Calculated properties

crystal  symmetry  functional  result
NbPdGa2  P4/mmm  DFT-r2SCAN  cell volume 61.52 Å³; number of atoms in the cell 4
Cr2Fe3B4  Immm  DFT-r2SCAN  conventional cell volume (18 atoms) 160.2 Å³; volume per atom 8.900 Å³
CuCl2·2H2O  Pmna  r2SCAN+U+rVV10  volume of the conventional unit cell 212.9 Å³; number of atoms in the cell 18; volume per atom 11.83 Å³
InGa6P4Sb3  Cm  PET-OMat-S (machine-learned potential)  unit cell volume (28 atoms) 705.3 Å³
Ba2YO4  I4/mmm  HSEsol  unit cell volume (14 atoms) 248.5 Å³
Cu3NbSe3Te  R3m  DFT-PBEsol  cell volume (hexagonal axes) 544.6 Å³; number of atoms in the cell 24
c-boron nitride  -  r2SCAN+D3(BJ)  conventional cell volume 46.70 Å³; number of atoms in the cell 8
AgSc2Au  Fm-3m  r2SCAN-L  unit-cell volume 315.8 Å³; number of atoms in the cell 16
LiSrYbAlSbSe2  R-3m  DFT-r2SCAN  unit cell volume (hexagonal axes, 42 atoms) 1100 Å³
TaMoSi2C4  P3m1  DFT-r2SCAN  unit-cell volume 95.77 Å³; number of atoms in the cell 8; volume per atom 11.97 Å³
Ca6Pd3Au  P2_1/m  DFT-r2SCAN  unit cell volume (Z = 2) 550.4 Å³
NiAgSn  I4/mmm  DFT-PBEsol  unit cell volume (Z = 4) 204.3 Å³